Task: estimate the DFT-r2SCAN result for Cs<sub>3</sub>Na<sub>2</sub>LaF<sub>9</sub> (P-3m1, No. 164).
Answer: E<sub>hull</sub> 55 meV atom⁻¹, atomization energy per atom 4.19 eV atom⁻¹, DOS at the Fermi level 0.47 per eV per atom, bare electronic specific heat coefficient γ 16.5 mJ/(mol K²) and theoretical density 4.32 g/cc

Task: estimate the r²SCAN+rVV10 result for Ba3BAsS7 (Pnma).
Answer: constant-volume heat capacity at 50 K 102 J/(mol K), constant-volume heat capacity at 100 K 176 J/(mol K), constant-volume heat capacity at 200 K 238 J/(mol K), constant-volume heat capacity at 298 K 263 J/(mol K), constant-volume heat capacity at 600 K 288 J/(mol K) and constant-volume heat capacity at 1000 K 295 J/(mol K)

Task: estimate the DFT-r2SCAN result for PrNiSb<sub>2</sub> (P4/nmm, No. 129) (remark: 4f levels left out).
Answer: E<sub>hull</sub> 44 meV atom⁻¹, DOS at the Fermi level 0.57 per eV per atom, bare electronic specific heat coefficient γ 5.32 mJ/(mol K²), theoretical density 7.67 g/cc and ΔE<sub>f</sub> with SOC -0.805 eV atom⁻¹

Task: estimate the DFT-r2SCAN result for Pd<sub>2</sub>SbTe<sub>3</sub> (P-3m1, No. 164).
Answer: E<sub>hull</sub> 40 meV atom⁻¹, atomization energy per atom 3.24 eV atom⁻¹, DOS at the Fermi level 0.48 per eV per atom, bare electronic specific heat coefficient γ 6.78 mJ/(mol K²), theoretical density 8.05 g/cc and ΔE<sub>f</sub> with SOC -0.306 eV atom⁻¹

Q: What does r²SCAN+rVV10 give for NaBi (P4/mmm, No. 123)?
A: The E<sub>hull</sub> is 0.0 meV atom⁻¹, the atomization energy per atom is 2.23 eV atom⁻¹, the DOS at the Fermi level is 0.32 per eV per atom, the bare electronic specific heat coefficient γ is 1.52 mJ/(mol K²), the theoretical density is 6.95 g/cc and the ΔE<sub>f</sub> with SOC is -0.392 eV atom⁻¹.
As measured, it has a density of 6.65 g/cm³ (X-ray) and a formation enthalpy of -15.6 kcal/mol, or -0.338 eV/atom (298 K).

Task: estimate the PBEsol+DMFT result for CrFeIr2 (Pmmm) (+1% biaxial strain in the (001) plane).
Answer: γ 34.576 mJ/(mol K²)

Task: estimate the DFT-r2SCAN result for PdAl with 5/12 substitution of Al atoms by Bi (remark: it fails the test of stability).
Answer: volume change relative to the constituent elements -10.66 %, enthalpy of formation from the elements -0.5541 eV/atom and energy above competing phases 0.1253 eV/atom

Q: What does PBEsol+DMFT give for NbSiAs (P4/nmm) (-3% biaxial strain in the (110) plane)?
A: The γ is 1.191 mJ/(mol K²).

Q: What does DFT-r2SCAN give for SrNi6Ge4 (P-6m2)?
A: The E<sub>hull</sub> is 57 meV atom⁻¹, the atomization energy per atom is 4.45 eV atom⁻¹, the DOS at the Fermi level is 0.49 per eV per atom, the bare electronic specific heat coefficient γ is 12.5 mJ/(mol K²) and the theoretical density is 7.92 g/cc.

Q: What does r²SCAN+rVV10 give for MgGa2Se2S2 (R-3m)?
A: The constant-volume heat capacity at 50 K is 41.3 J/(mol K), the constant-volume heat capacity at 100 K is 95.9 J/(mol K), the constant-volume heat capacity at 200 K is 144.2 J/(mol K), the constant-volume heat capacity at 298 K is 158.9 J/(mol K), the constant-volume heat capacity at 600 K is 170.8 J/(mol K) and the constant-volume heat capacity at 1000 K is 172.9 J/(mol K).

Task: estimate the PBEsol+DMFT result for VB<sub>2</sub> (P6<sub>3</sub>/mmc, No. 194).
Answer: γ 1.464 mJ/(mol K²)
When VB2 (P6/mmm) is measured, the Sommerfeld coefficient is 4.83 mJ/(mol K²).

Q: What does PBEsol+DMFT give for Pt<sub>4</sub>CoCu<sub>3</sub>O<sub>8</sub> (R-3m, No. 166)?
A: The γ is 69.38 mJ/(mol K²).

Task: estimate the r²SCAN+U result for CoSnO<sub>3</sub> (R-3, No. 148).
Answer: S<sub>vib</sub> at 50 K 4.5 J/(mol K), S<sub>vib</sub> at 100 K 20.5 J/(mol K), S<sub>vib</sub> at 200 K 59.5 J/(mol K), S<sub>vib</sub> at 298 K 94.0 J/(mol K), S<sub>vib</sub> at 600 K 169.5 J/(mol K) and S<sub>vib</sub> at 1000 K 230.5 J/(mol K)

Task: estimate the PBEsol+DMFT result for FeRhAl<sub>2</sub> (P4/mmm, No. 123) (in the FeCoAl<sub>2</sub> lattice).
Answer: γ 9.440 mJ/(mol K²)

Q: What does PBEsol+DMFT give for TaMoCN (P-3m1)?
A: The γ is 1.928 mJ/(mol K²).

Q: What does DFT-r2SCAN give for MgMn<sub>4</sub>Pd<sub>15</sub> (P4/mmm, No. 123)?
A: The E<sub>hull</sub> is 2 meV atom⁻¹, the atomization energy per atom is 4.19 eV atom⁻¹, the DOS at the Fermi level is 0.83 per eV per atom, the bare electronic specific heat coefficient γ is 39.2 mJ/(mol K²) and the theoretical density is 10.24 g/cc.

Q: What does r²SCAN, quasi-harmonic to first order, at constant pressure, with the electrons' part, if any give for MgNi3P2 (C2/m)?
A: The constant-pressure heat capacity C<sub>p</sub> at room temperature computed with the r2SCAN functional is 138.0 J/(mol K).

Q: What does r²SCAN, harmonic, at constant volume give for La<sub>2</sub>Ir<sub>2</sub>O<sub>7</sub> (Fd-3m, No. 227)?
A: The lattice specific heat at 298 K in the harmonic approximation (r2SCAN) is 217 J/(mol K).

Q: What does PBEsol+DMFT give for MnNi<sub>3</sub>Se<sub>2</sub>S<sub>2</sub> (Cmm2, No. 35) (in the CoNi<sub>3</sub>Se<sub>2</sub>S<sub>2</sub> lattice)?
A: The γ is 10.656 mJ/(mol K²).

Q: What does DFT-r2SCAN give for Y<sub>4</sub>MgRu<sub>2</sub>Ag (R-3m, No. 166)?
A: The E<sub>hull</sub> is 71 meV atom⁻¹, the atomization energy per atom is 4.48 eV atom⁻¹, the DOS at the Fermi level is 0.64 per eV per atom, the bare electronic specific heat coefficient γ is 12.16 mJ/(mol K²) and the theoretical density is 6.54 g/cc.

Q: What does DFT-r2SCAN give for Sr<sub>2</sub>ZnGa<sub>3</sub>Ge<sub>4</sub> (P-4m2, No. 115)?
A: The E<sub>hull</sub> is 61 meV atom⁻¹, the atomization energy per atom is 3.27 eV atom⁻¹, the DOS at the Fermi level is 0.21 per eV per atom, the bare electronic specific heat coefficient γ is 4.9 mJ/(mol K²) and the theoretical density is 5.74 g/cc.

Task: estimate the PBEsol+DMFT result for CoGe (F-43m, No. 216).
Answer: γ 3.556 mJ/(mol K²)

Q: What does DFT-r2SCAN give for SrPtGe<sub>3</sub> (I4mm, No. 107)?
A: The S<sub>vib</sub> at 50 K is 23.5 J/(mol K), the S<sub>vib</sub> at 100 K is 72.5 J/(mol K), the S<sub>vib</sub> at 200 K is 145.0 J/(mol K), the S<sub>vib</sub> at 298 K is 192.0 J/(mol K), the S<sub>vib</sub> at 600 K is 277.5 J/(mol K) and the S<sub>vib</sub> at 1000 K is 340.5 J/(mol K).

Task: estimate the DFT-r2SCAN result for Ca<sub>2</sub>Pd<sub>12</sub>P<sub>7</sub> (P-3, No. 147).
Answer: E<sub>hull</sub> 25 meV atom⁻¹, atomization energy per atom 4.36 eV atom⁻¹, DOS at the Fermi level 0.53 per eV per atom, bare electronic specific heat coefficient γ 26.5 mJ/(mol K²) and theoretical density 7.98 g/cc

Task: estimate the r²SCAN+rVV10 result for amorphous (Al<sub>2</sub>O<sub>3</sub>)<sub>0.67</sub>(La<sub>2</sub>O<sub>3</sub>)<sub>0.33</sub> (remark: a learned potential made the glass).
Answer: vibrational entropy at 300 K 2.16 k_B per atom and vibrational zero-point energy 77.5 meV atom⁻¹

Task: estimate the DFT-r2SCAN result for VRh<sub>2</sub>Pt<sub>4</sub> (C2/m, No. 12).
Answer: E<sub>hull</sub> 50 meV atom⁻¹, atomization energy per atom 5.77 eV atom⁻¹, DOS at the Fermi level 0.97 per eV per atom, bare electronic specific heat coefficient γ 16.03 mJ/(mol K²), theoretical density 17.01 g/cc and cohesive energy per atom with spin-orbit coupling (SOC) 5.41 eV atom⁻¹

Task: estimate the DFT-r2SCAN result for YCu<sub>2</sub>As<sub>2</sub> (P-3m1, No. 164).
Answer: E<sub>hull</sub> 27 meV atom⁻¹, atomization energy per atom 4.25 eV atom⁻¹, DOS at the Fermi level 0.44 per eV per atom, bare electronic specific heat coefficient γ 5.15 mJ/(mol K²) and theoretical density 6.54 g/cc

Task: estimate the r²SCAN+U result for KV(SO4)2 (R-3).
Answer: S<sub>vib</sub> at 50 K 20 J/(mol K), S<sub>vib</sub> at 100 K 65 J/(mol K), S<sub>vib</sub> at 200 K 149 J/(mol K), S<sub>vib</sub> at 298 K 218 J/(mol K), S<sub>vib</sub> at 600 K 378 J/(mol K) and S<sub>vib</sub> at 1000 K 517 J/(mol K)

Task: estimate the PBEsol+DMFT result for Zr<sub>2</sub>MoSi<sub>6</sub> (001) (C222, No. 21) (d<sub>slab</sub> = 6.7 Å).
Answer: γ 12.204 mJ/(mol K²)

Q: What does r²SCAN+rVV10 give for BaSbBr (P21/m)?
A: The E<sub>hull</sub> is 0.0 meV atom⁻¹, the atomization energy per atom is 3.93 eV atom⁻¹, the DOS at the Fermi level is 0.005 per eV per atom, the bare electronic specific heat coefficient γ is 0.036 mJ/(mol K²), the theoretical density is 5.55 g/cc and the ΔE<sub>f</sub> with SOC is -1.762 eV atom⁻¹.

Task: estimate the PBEsol+DMFT result for V2IrNi2Si4 (P3m1) (+1% uniaxial strain along [0001]).
Answer: γ 37.809 mJ/(mol K²)

Q: What does r²SCAN, harmonic give for Nb<sub>2</sub>AlC MAX phase?
A: The vibrational contribution to the entropy at 298 K using the r²SCAN functional is 83.6 J/(mol K), the highest Γ-point phonon frequency without LO-TO splitting (r2SCAN) is 634 cm-1, the softest unstable phonon frequency calculated with the r2SCAN functional (negative, or 0 if there is none) is 0 cm-1, the lowest Γ-point optical phonon frequency (r2SCAN, negative if imaginary) is 85 cm-1, the mode-averaged phonon frequency ω<sub>avg</sub> from the r2SCAN meta-GGA is 318 cm-1 and the vibrational zero-point energy at the r²SCAN level is 59.1 meV atom⁻¹.